Computed values

rutile NbO2 [P42/mnm] was studied in DFT-PBE, where its volume of the unit cell (6 atoms) equals 71.89 Å³.

Within SevenNet-0 (machine-learned potential), Hf3Ta2C3N2 [I4/mmm] is found to have a volume of the unit cell of 233.7 Å³ and a number of formula units Z of 2.

Within DFT-PBEsol, In4Sn3 [R-3m] is found to have a volume of the unit cell (hexagonal axes) of 579.7 Å³ and a number of formula units Z of 3.

Within DFT-r2SCAN, Pd2AgCd3 [P4/mmm] is found to have a volume of the unit cell (Z = 1) of 105.4 Å³.

Within vdW-DF-cx, orthorhombic SiAs2 [Pbam] is found to have a volume of the unit cell (24 atoms) of 536.9 Å³.

Within DFT-r2SCAN, BaSiBi2 [P2_1] is found to have a volume of the unit cell of 2766 Å³ and a number of atoms in the cell of 80.

Within r2SCAN+rVV10, YCoGaTe5 [C2/m] is found to have a volume of the unit cell (64 atoms) of 1768 Å³.

LiNiBi [P-62m] was studied in DFT-r2SCAN, where its volume of the unit cell (9 atoms) equals 163.1 Å³.

Within r2SCAN+rVV10, CaTi2O5 [Pbam] is found to have a volume of the unit cell of 373.8 Å³ and a number of formula units Z of 4.

SnPtS3Se [P3m1] was studied in r2SCAN+rVV10, where its volume of the unit cell equals 131.2 Å³ and its number of atoms in the cell equals 6.

Within r2SCAN+rVV10, CsIn2Br4 [C2] is found to have a volume of the unit cell (Z = 4) of 1023 Å³.

PH2F3 [P1] was studied in r2SCAN+D4, where its volume of the unit cell equals 211.9 Å³ and its number of atoms in the cell equals 18.

Within DFT-PBEsol, Eu3Zn6AsP5 [P31m] is found to have a volume of the unit cell (15 atoms) of 286.9 Å³.

MgCd3S4 [P-4m2] was studied in DFT-r2SCAN, where its volume of the unit cell (8 atoms) equals 197.4 Å³.

In3Sn [Cmmm] was studied in DFT-PBE, where its volume of the unit cell (8 atoms) equals 221.1 Å³.

Within DFT-HSE06, NaInS2 [R-3m] is found to have a volume of the unit cell (hexagonal axes, Z = 3) of 251.8 Å³.

Zn8S6TeSe [Pm] was studied in DFT-PBEsol, where its volume of the unit cell equals 329.1 Å³, its number of atoms in the cell equals 16 and its volume per atom equals 20.57 Å³.

Within DFT-r2SCAN, RhCu2In [I-4m2] is found to have a volume of the unit cell (Z = 2) of 113.7 Å³.

Mg2Ga2O5 [C2/m] was studied in DFT-r2SCAN, where its volume of the unit cell equals 361.4 Å³ and its number of formula units Z equals 4.

Within vdW-DF3-opt2, beta-CdTeO3 [Pnma] is found to have a volume of the unit cell (80 atoms) of 1190 Å³.

Rb2ThSi3O9 [P6_3/m] was studied in DFT-r2SCAN, where its volume of the unit cell (30 atoms) equals 492.9 Å³.

Li3Mn2BeP3 [Imm2] was studied in r2SCAN+rVV10, where its volume of the unit cell equals 273.2 Å³, its number of atoms in the cell equals 18 and its volume per atom equals 15.18 Å³.

Co2NiCu2 [P3m1] was studied in DFT-PBEsol, where its volume of the unit cell equals 107.5 Å³ and its number of formula units Z equals 2.

Mg2PCl [P-6m2] was studied in PET-OMAD-S+D3(BJ) (machine-learned potential), where its volume of the unit cell (Z = 1) equals 86.35 Å³ and its volume per atom equals 21.59 Å³.